First-principles data

| crystal | space group | case | functional | remark | result |
|---|---|---|---|---|---|
| tetragonal NbPd14In intermetallic | P4/mmm | - | r2SCAN meta-GGA | - | electrons per atom (filled shells, Nb 4d) 3.8; band centre from the Fermi level (filled shells, Nb 4d) -3.36 eV; electrons per atom (filled shells, Pd 4d) 9.3; band centre from the Fermi level (filled shells, Pd 4d) -2.66 eV; electrons per atom (filled shells, In 5s) 1.1; band centre from the Fermi level (filled shells, In 5s) -6.60 eV |
| monoclinic La5Se2S5 | C2/m | - | r2SCAN meta-GGA | - | density 5.03 g/cm³; cohesive energy 5.72 eV/atom; states at Fermi level 0.155 per eV per atom |
| rhombohedral ZnGaF6 (zinc gallium fluoride) | R-3 | - | r2SCAN meta-GGA | - | electrons per atom (filled shells, Zn 3d) 9.7; band centre from the valence band top (filled shells, Zn 3d) -4.30 eV; electrons per atom (filled shells, Ga 4s) 0.4; band centre from the valence band top (filled shells, Ga 4s) -5.40 eV; electrons per atom (filled shells, Ga 4p) 0.5; band centre from the valence band top (filled shells, Ga 4p) -3.17 eV |
| rhombohedral KAcO2 (potassium actinium oxide) | R-3m | - | r2SCAN meta-GGA | - | field gradient Vzz (K) -1.14 ×10²¹ V/m²; field gradient's asymmetry (K) 0.00; quadrupole coupling size (K) 1.67 MHz; highest NQR line (K) 0.833 MHz; field gradient Vzz (Ac) 41.4 ×10²¹ V/m²; field gradient's asymmetry (Ac) 0.00 |
| triclinic K2SiO2S | P-1 | - | r2SCAN meta-GGA | - | energy above hull 63 meV/atom; cohesive energy 4.62 eV/atom; density 2.33 g/cm³ |
| tetragonal Cs2Hg2MnCl4 (cesium mercury manganese chloride) | I4/mmm | - | r2SCAN+rVV10 | - | hole mass (in the ab plane) 0.82 m_e; hole mass (along c) 2.0 m_e |
| orthorhombic Ba5SrAg6 intermetallic | Cmmm | - | r2SCAN meta-GGA | - | elastic constant (C11) 44.3 GPa; elastic constant (C12) 16.8 GPa; elastic constant (C13) 18.6 GPa; elastic constant (C22) 43.3 GPa; elastic constant (C23) 18.4 GPa; elastic constant (C33) 41.5 GPa |
| rhombohedral diantimony tritelluride | R-3m | - | G0W0 from HSE06 with spin-orbit coupling | - | inversion energy by G0W0 (negative if inverted) 0.08 eV; margin of the class by G0W0 0.08 eV |
| tetragonal YCr2GeSi | I4mm | - | PBEsol+SOC | not the ground state | net magnetic moment 0.23 μB per atom |
| tetragonal K2FeGeO4 | I-4 | - | HSE06 hybrid DFT | - | sizes of the largest moments within atomic spheres (Fe) 3.37 μB |
| tetragonal Ba4BiAsO | I4mm | - | G0W0 with spin-orbit coupling | - | theoretical band gap 1.08 eV |
| monoclinic LaGaTiO5 (lanthanum gallium titanium oxide) | C2/c | - | r2SCAN meta-GGA | - | theoretical least direct gap 3.43 eV |
| SrNiSi3 | I4mm | (101) surface, ending in Si over Ni | r2SCAN meta-GGA | - | work function 5.00 eV |
| marcasite-type FeP2 | Pnnm | S on P's site, in the growth that favours it most | r2SCAN with HSE06 band edges | further charges may be stable | formation energy with Fermi level at valence band top (charge +1) -0.70 eV |
| monoclinic C2H5IN6PbS | P2_1/c | - | r2SCAN+rVV10 | - | elastic constant (C11) 42.5 GPa; elastic constant (C12) 16.4 GPa; elastic constant (C13) 17.0 GPa; elastic constant (C22) 43.8 GPa; elastic constant (C23) 7.0 GPa; elastic constant (C33) 34.5 GPa |
| rhombohedral ordered W0.6Mo0.4(0001) | R-3m | 13.6 Å film | r2SCAN+rVV10 | doubtful: it includes the strain energy of another functional's geometry | surface energy 4.11 J/m² |